Compound & Space group & Functional & Remark & Result \\
\hline
Hf2SeSH4 & P4/mmm & PET-MAD-S 1.6 (machine-learned potential) & - & volume of the conventional unit cell (16 atoms) 307.6 Å³ \\
Zn2Cr4CN & P-3m1 & r²SCAN & - & volume of the conventional unit cell (8 atoms) 86.19 Å³; volume per atom 10.77 Å³ \\
PbGaFe & F-43m & PBEsol & not the ground state & volume of the conventional unit cell 228.6 Å³; number of formula units Z 4 \\
HfCuKS3 & Cmcm & r2SCAN+rVV10 & - & volume of the conventional unit cell 499.9 Å³; number of atoms in the cell 24 \\
Ni8W & I4/mmm & PBEsol & - & volume of the conventional unit cell (18 atoms) 195.4 Å³ \\
MgKSb & P63/mmc & HSE06 & - & volume of the conventional unit cell (6 atoms) 209.3 Å³; volume per atom 34.89 Å³ \\
Nb8Li3NaO22 & P1 & r2SCANh & - & volume of the conventional unit cell 410.0 Å³; number of formula units Z 1 \\
Ge2Si5C & P3m1 & PBEsol & - & volume of the conventional unit cell 144.1 Å³; number of atoms in the cell 8 \\
MoSi2-type Ti2Pd & I4/mmm & EAM (force field) & - & volume of the conventional unit cell (6 atoms) 103.0 Å³ \\
cubic Y2O3 & Ia-3 & SevenNet-l3i5 (machine-learned potential) & - & volume of the conventional unit cell (Z = 16) 1226 Å³ \\
CoI3 & R-3 & rVV10 & - & volume of the conventional unit cell (hexagonal axes, 24 atoms) 751.9 Å³ \\
Ag3K3As2 & R-3m & PET-MAD-S 1.6 (machine-learned potential) & - & volume of the conventional unit cell (hexagonal axes) 665.3 Å³; number of formula units Z 3 \\
CuNi2FeN & P4/mmm & PBEsol & - & volume of the conventional unit cell 50.81 Å³; number of atoms in the cell 5; volume per atom 10.16 Å³ \\
HgHCl & P4/nmm & r2SCAN+D4 & - & volume of the conventional unit cell (6 atoms) 141.2 Å³; volume per atom 23.54 Å³ \\
ZnMg15Ge16Sb31P & P1 & HSEsol & - & volume of the conventional unit cell 1925 Å³; number of formula units Z 1; volume per atom 30.08 Å³ \\
SnZn4Sr2Si3 & P-4m2 & PBEsol & - & volume of the conventional unit cell 198.6 Å³; number of formula units Z 1; volume per atom 19.86 Å³ \\
double perovskite BiNaCs2Cl6 & - & RPBE & - & volume of the conventional unit cell (Z = 4) 1477 Å³ \\
InB7N8 & Imm2 & PBE+D3(BJ) & - & volume of the conventional unit cell (Z = 2) 329.9 Å³ \\
PbMg2SrGe & I4mm & PBEsol & - & volume of the conventional unit cell 778.7 Å³; number of formula units Z 6; volume per atom 25.96 Å³ \\
PtRaAsO6 & P312 & r²SCAN & - & volume of the conventional unit cell 135.5 Å³; number of atoms in the cell 9 \\
BiSbTe3 & P3m1 & MACE-MPA-0+D3(BJ) (machine-learned potential) & - & volume of the conventional unit cell (15 atoms) 490.5 Å³ \\
TiBi2SrO6 & R32 & PBEsol & - & volume of the conventional unit cell (hexagonal axes) 483.1 Å³; number of atoms in the cell 30; volume per atom 16.10 Å³ \\
Cs2Pt & Pnma & r2SCAN+rVV10 & - & volume of the conventional unit cell (Z = 4) 452.3 Å³; volume per atom 37.69 Å³ \\
Al4PSbAs2 & I-4 & PET-OMAD-S (machine-learned potential) & - & volume of the conventional unit cell 378.1 Å³; number of atoms in the cell 16 \\
AgZr2Ti & Cmmm & PBEsol & - & volume of the conventional unit cell 154.9 Å³; number of formula units Z 2; volume per atom 19.37 Å³ \\
GaKTe2 & I-42d & PBEsol+U & - & volume of the conventional unit cell (16 atoms) 564.2 Å³ \\
ZrLuBa2O6 & C2/m & MACE-MPA-0 (machine-learned potential) & - & volume of the conventional unit cell (20 atoms) 316.7 Å³ \\
MgH2SO4F2 & Pnma & HSE06+D3 & - & volume of the conventional unit cell 464.0 Å³; number of atoms in the cell 40 \\
V3Mg2S5 & P-6m2 & r²SCAN & - & volume of the conventional unit cell (20 atoms) 331.0 Å³ \\
Cs2SiF6 & Fm-3m & r2SCAN0 & - & volume of the conventional unit cell (36 atoms) 695.2 Å³; volume per atom 19.31 Å³ \\
Ba4Li3AgSb4 & Imm2 & r²SCAN & - & volume of the conventional unit cell (Z = 2) 768.0 Å³; volume per atom 32.00 Å³ \\
AgLi3Br3I & Cm & optB88-vdW & - & volume of the conventional unit cell 447.5 Å³; number of formula units Z 2 \\